First-principles data

| Crystal | Symmetry | System | Theory | Result |
|---|---|---|---|---|
| La2HfZrO7 | Cm | at 15 GPa | DFT-r2SCAN | min. optical phonon freq. at Γ (imag. as negative) 106.2 cm^-1; relative permittivity εr (electronic contribution, averaged over directions) 4.863; n_avg (long-wavelength limit, mean over directions) 2.205 |
| YInTe₂ | R3̄m | - | DFT-PBEsol | min. optical phonon freq. at Γ (imag. as negative) 59.31 cm^-1 |
| ordered ZnS₀.₈Te₀.₂ | I4̄m2 | - | PET-OMAD-S (machine-learned potential) | min. optical phonon freq. at Γ (imag. as negative) 50.19 cm^-1; Tr(κL)/3 at room temperature 11.95 W/m-K; κ_lat ⊥ c at room temperature 14.27 W/m-K; directionally averaged lattice thermal conductivity at room temperature without isotope scattering 12.56 W/m-K |
| KCuO | I4/mmm | -1.5% (001) biaxial strain | DFT-r2SCAN | min. optical phonon freq. at Γ (imag. as negative) 57.62 cm^-1 |
| ordered Zr₀.₂₅Ti₀.₇₅S₂ | R3̄m | external pressure of 1.5 GPa | GFN1-xTB (tight binding) | min. optical phonon freq. at Γ (imag. as negative) -77.29 cm^-1 |
| CsRb₂NbSe₃Te | Cm | - | DFT-r2SCAN | min. optical phonon freq. at Γ (imag. as negative) 30.61 cm^-1 |
| MgYAu₂Cd₂ | P3̄m1 | +1.5% (0001) biaxial strain, out-of-plane dimension fixed | DFT-PBEsol | min. optical phonon freq. at Γ (imag. as negative) 47.45 cm^-1 |
| Pb₇Sn₃ | C2/m | - | PET-OMat-S (machine-learned potential) | min. optical phonon freq. at Γ (imag. as negative) 23.47 cm^-1 |
| ordered TiTaSe₀.₇₅S₀.₂₅ | I4mm | - | rVV10 | min. optical phonon freq. at Γ (imag. as negative) 71.52 cm^-1 |
| ordered ZnS₀.₂₅Se₀.₂₅Te₀.₅ | R3m | - | DFT-PBEsol | min. optical phonon freq. at Γ (imag. as negative) 35.45 cm^-1; Tr(κL)/3 at room temperature 7.831 W/m-K; κ_lat ⊥ c at room temperature 8.370 W/m-K; directionally averaged lattice thermal conductivity at room temperature without isotope scattering 8.088 W/m-K |
| CH₄ | I4̄3m | external pressure of 0.5 GPa | PET-OMat-S+D3(BJ) (machine-learned potential) | min. optical phonon freq. at Γ (imag. as negative) 200.5 cm^-1 |
| LiO | P42/mnm | -1.6% uniaxial strain along [100] | DFT-PBEsol | min. optical phonon freq. at Γ (imag. as negative) 116.6 cm^-1 |
| HfNiBi | F4̄3m | - | DFT-HSE06 | min. optical phonon freq. at Γ (imag. as negative) 138.3 cm^-1 |
| Ba₂CN₂F₂ | P3̄m1 | - | DFT-r2SCAN | min. optical phonon freq. at Γ (imag. as negative) 48.47 cm^-1 |
| Ca₃AlO | Pm3̄m | - | DFT-r2SCAN | min. optical phonon freq. at Γ (imag. as negative) 149.3 cm^-1 |
| Pb₃Nb₂O₈ | R3̄m | with the lattice vectors of Ba₃Nb₂O₈ | DFT-r2SCAN | min. optical phonon freq. at Γ (imag. as negative) -58.25 cm^-1 |